First-principles data

1. beta-GaN: AM05 cell volume (8 atoms) 92.37 Å³
2. B₄Co₃Lu₂Ru₃ (space group Cmmm): r²SCAN cell volume 282.3 Å³, number of atoms in the cell 24, volume per atom 11.76 Å³
3. Au₄Bi₃Sb (space group Pm3̄m): r2SCAN+rVV10 cell volume 195.8 Å³, number of formula units Z 1
4. C₂Ti₃ (space group P3̄m1): rev-vdW-DF2 cell volume (Z = 1) 59.71 Å³
5. BaAl2 (space group P4/nmm): GGA-PBEsol cell volume (6 atoms) 169.4 Å³
6. KSbSe3 (space group P-1): optB86b-vdW cell volume (10 atoms) 302.7 Å³, volume per atom 30.27 Å³
7. Ag7AuAl6 (space group Amm2): EAM (force field) cell volume 487.7 Å³, number of formula units Z 2
8. Ba₂Ni₂O₇SSr₄ (space group P1̄): HSE cell volume 293.8 Å³, number of atoms in the cell 16
9. AgAuK₂SSe (space group Cm): GGA-PBEsol cell volume 612.5 Å³, number of atoms in the cell 24
10. Li3La3Sb4 (space group I-43d): r²SCAN cell volume 1020 Å³, number of atoms in the cell 40, volume per atom 25.51 Å³
11. Ga₂GeLi₂S₆ (space group Fdd2): r²SCAN cell volume (Z = 8) 1920 Å³, volume per atom 21.82 Å³
12. AuS2Br (space group C2221): rev-vdW-DF2 cell volume 425.9 Å³, number of atoms in the cell 16, volume per atom 26.62 Å³
13. Si2C3 (space group Imma): MACE-MPA-0 (machine-learned potential) (remark: doubtful: it relaxed to a cell whose proportions differ from the given one's by over 8%) cell volume 187.8 Å³, number of atoms in the cell 20
14. GaNiTi₂ (space group P4/mmm): GGA-PBEsol cell volume (Z = 1) 56.04 Å³, volume per atom 14.01 Å³
15. bct In: SCAN cell volume 51.83 Å³, number of atoms in the cell 2
16. F₇MoSe (space group P1̄): r2SCAN+U+rVV10 cell volume 277.2 Å³, number of atoms in the cell 18
17. NbS₃SeW (space group P3m1): rVV10 cell volume 119.8 Å³, number of atoms in the cell 6, volume per atom 19.97 Å³
18. FeGe₃Mn₃ (space group Cmcm): r²SCAN cell volume (56 atoms) 817.0 Å³
19. Au₃Pd (space group Fmmm): r2SCAN+rVV10 cell volume (Z = 4) 264.5 Å³, volume per atom 16.53 Å³
20. CuEr₂O₁₄S₂Se₂ (space group P1̄): r2SCAN+U cell volume (21 atoms) 273.8 Å³
21. ordered Mo₀.₇₅W₀.₂₅O₃ (space group Pm): PET-OMAD-S (machine-learned potential) cell volume 224.0 Å³, number of atoms in the cell 16
22. B₂W (space group R3̄m): PET-OMat-S (machine-learned potential) cell volume (hexagonal axes, Z = 6) 166.1 Å³, volume per atom 9.230 Å³
23. KLiO₄S (space group I4̄): MACE-MPA-0 (machine-learned potential) cell volume (14 atoms) 232.8 Å³, volume per atom 16.63 Å³
24. ordered In₀.₇₅Al₀.₁₂₅Ga₀.₁₂₅N (space group Cm): GGA-PBEsol cell volume (32 atoms) 463.1 Å³
25. Ba₂O₉SrZr₃ (space group P3̄m1): rigid-ion Morse (force field) cell volume (15 atoms) 219.7 Å³
26. H₄Se₃TeTl₄ (space group P1): rVV10 cell volume (Z = 1) 326.2 Å³, volume per atom 27.18 Å³
27. CaGaSn (space group P63/mmc): r²SCAN cell volume (Z = 4) 306.8 Å³
28. K₂Te₅ (space group C2/m): r²SCAN cell volume 531.5 Å³, number of atoms in the cell 14, volume per atom 37.97 Å³
29. Hf₃S₈Zr (space group P2/m): MACE-MPA-0+D3(BJ) (machine-learned potential) cell volume 260.2 Å³, number of formula units Z 1, volume per atom 21.68 Å³
30. Na₃Nd₂S₆Tb (space group C2/m): r²SCAN cell volume 574.3 Å³, number of formula units Z 2, volume per atom 23.93 Å³
31. AsCdCs (space group P4/nmm): GGA-PBEsol cell volume (Z = 2) 183.8 Å³, volume per atom 30.64 Å³
32. GeInMg₂Sr (space group I4mm): LDA cell volume (10 atoms) 241.2 Å³